formula & symmetry & case & functional & result \\
\hline
rhombohedral K$_{3}$In$_{3}$SnS$_{8}$ & R-3m & - & r²SCAN+rVV10 & electrons per atom (filled shells, K 3p) 6.0; band centre from the valence band top (filled shells, K 3p) -12.97 eV; electrons per atom (filled shells, In 5s) 0.9; band centre from the valence band top (filled shells, In 5s) -5.48 eV; electrons per atom (filled shells, In 5p) 1.6; electrons per atom (filled shells, Sn 5s) 1.2 \\
orthorhombic LaIn$_{2}$ & Imma & - & r²SCAN & field gradient Vzz (La) 1.27 ×10²¹ V/m²; field gradient's asymmetry (La) 0.61; quadrupole coupling size (La) 6.32 MHz; highest NQR line (La) 1.30 MHz; field gradient Vzz (In) 7.46 ×10²¹ V/m²; field gradient's asymmetry (In) 0.29 \\
monoclinic Ca$_{7}$Si$_{3}$N$_{2}$ & P2/m & - & r²SCAN & states at the Fermi level per eV per atom of its element (Ca 3d) 0.096; states at the Fermi level per eV per atom of its element (Si 3p) 0.41; states at the Fermi level per eV per atom of its element (N 2p) 0.041 \\
AgAlO2 & P63/mmc & +2.25% uniaxial strain along [1-100] & AM05 & energy relative to the unstrained cell 4.228 meV/atom; uniaxial stress, positive in tension 5.653 GPa \\